First-principles data

Formula; Symmetry; Case; Method; Remark; Result
Ir₂Ga intermetallic; P2/m; -; r2SCAN meta-GGA; -; formation energy -0.26 eV per atom
Zr₂Bi intermetallic; I4/mmm; -; r2SCAN meta-GGA; -; "mean Bader effective charge Q_B of Zr 0.85 e; mean Bader effective charge Q_B of Bi -1.71 e"
CsNbCl6; R-3m; -; DD-r²SCANH; -; calculated bandgap energy 4.67 eV
LiCuInF6; P42nm; -; HSE06 hybrid DFT; -; calculated E_g^dir 4.47 eV
BaPtAl6; P4/mmm; neutral Pt interstitial, 32-atom cell, from the pure elements; DFT-LDA; doubtful: it includes the strain energy of another functional's geometry; ΔE_f -1.12 eV
Pt3GeBi2; Cmcm; -; r2SCAN meta-GGA; -; "CIE 1976 lightness 84; colour parameter a* 0.00; color parameter b* 6; CIELAB chroma 6"
Pt(NH3)2(OH)2Cl2; P21/m; -; r²SCAN+rVV10; -; "V_zz(N) 0.97 ×10²¹ V/m²; EFG asymmetry (N) 0.93; magnitude of the N quadrupole coupling constant 0.480 MHz; N NQR frequency ν_NQR (highest line) 0.471 MHz"
Nb3V8W; P3m1; -; r2SCAN meta-GGA; -; "imaginary part of the interband dielectric function at 0.5 eV 63; imaginary part of the interband dielectric function at 0.75 eV 50; imaginary part of the interband dielectric function at 1 eV 52; imaginary part of the interband dielectric function at 1.25 eV 46; imaginary part of the interband dielectric function at 1.5 eV 45; imaginary part of the interband dielectric function at 2 eV 39"
LiTl₂MnBr₆ (lithium thallium manganese bromide); P2₁/c; -; r²SCAN+U+rVV10; -; "convex hull distance ΔE_hull 64 meV atom⁻¹; ρ 5.63 g cm⁻³; energy of formation including the spin-orbit interaction -1.040 eV per atom"
MgAg₂Au intermetallic; I4̄m2; -; r2SCAN meta-GGA; -; resistivity–mean free path product along the worst axis 9.61 ×10⁻¹⁶ Ω m²
NiAs-type MgSe; P63/mmc; +0.75% biaxial strain in the (0001) plane; PET-OMAD-S+D3(BJ) (machine-learned potential); -; "ΔE vs. the undeformed cell 0.986 meV atom⁻¹; avg. in-plane stress (+ = tension) 1.069 GPa"
Sn₂BiSb (tin bismuth antimonide); R3̄m; -; HSE06 hybrid DFT; -; calculated bandgap energy 0.00 eV